Computed values

formula; functional; unit-cell volume [Å³]; number of atoms in the cell; volume per atom [Å³]
hcp silver; DFT-PBEsol; 33.29; 2; 16.65